harmonic phonons (r²SCAN+U, with PBEsol+U's Born charges) run on CuMg14CdO16 (Pmmm) finished: first phononic bandgap edge ratio f_upper/f_lower from r2SCAN+U (1 when there is no gap) = 1, zero-point energy (r2SCAN+U) = 69.6 meV atom⁻¹, r2SCAN+U vibrational entropy S_vib at 298 K = 490 J/(mol K), CV at 298 K (harmonic, r²SCAN+U) = 605 J/(mol K)
harmonic phonons (r²SCAN+U, with PBEsol+U's Born charges) run on Ca9FeO10 (C2/m), element: Fe finished: first phononic bandgap edge ratio f_upper/f_lower from r2SCAN+U (1 when there is no gap) = 1, zero-point energy (r2SCAN+U) = 54.5 meV atom⁻¹, r2SCAN+U vibrational entropy S_vib at 298 K = 406 J/(mol K), CV at 298 K (harmonic, r²SCAN+U) = 418 J/(mol K), centroid of the Fe partial vibrational DOS (r2SCAN+U) = 152 cm⁻¹, r2SCAN+U mean force constant of Fe = 91 N/m
harmonic phonons (r²SCAN+U+rVV10, with PBEsol+U's Born charges) run on Fe3Si4O12 (P-1) finished: first phononic bandgap edge ratio f_upper/f_lower from r2SCAN+U (1 when there is no gap) = 1.01, zero-point energy (r2SCAN+U) = 90.7 meV atom⁻¹, r2SCAN+U vibrational entropy S_vib at 298 K = 279 J/(mol K), CV at 298 K (harmonic, r²SCAN+U) = 310 J/(mol K)
harmonic phonons (r²SCAN+U, with PBEsol+U's Born charges) run on Ni2Si(P2O7)2 (C2/c) finished: first phononic bandgap edge ratio f_upper/f_lower from r2SCAN+U (1 when there is no gap) = 1.01, zero-point energy (r2SCAN+U) = 99.3 meV atom⁻¹, r2SCAN+U vibrational entropy S_vib at 298 K = 317 J/(mol K), CV at 298 K (harmonic, r²SCAN+U) = 326 J/(mol K)
harmonic phonons (r²SCAN+U, with PBEsol+U's Born charges) run on MgNi4O8 (R-3m), element: O finished: first phononic bandgap edge ratio f_upper/f_lower from r2SCAN+U (1 when there is no gap) = 1, zero-point energy (r2SCAN+U) = 82.2 meV atom⁻¹, r2SCAN+U vibrational entropy S_vib at 298 K = 172 J/(mol K), CV at 298 K (harmonic, r²SCAN+U) = 221 J/(mol K), centroid of the O partial vibrational DOS (r2SCAN+U) = 508 cm⁻¹, r2SCAN+U mean force constant of O = 258 N/m
r²SCAN+U, harmonic run on lithium metavanadate (LiVO3) (P2_1/c) finished: first phononic bandgap edge ratio f_upper/f_lower from r2SCAN+U (1 when there is no gap) = 1.05, zero-point energy (r2SCAN+U) = 74.2 meV atom⁻¹, r2SCAN+U vibrational entropy S_vib at 298 K = 97.5 J/(mol K)
harmonic phonons (r²SCAN+U, with PBEsol+U's Born charges) run on K2Cu3Ge5O14 (P-1) finished: first phononic bandgap edge ratio f_upper/f_lower from r2SCAN+U (1 when there is no gap) = 1.01, zero-point energy (r2SCAN+U) = 69.2 meV atom⁻¹, r2SCAN+U vibrational entropy S_vib at 298 K = 499 J/(mol K), CV at 298 K (harmonic, r²SCAN+U) = 446 J/(mol K)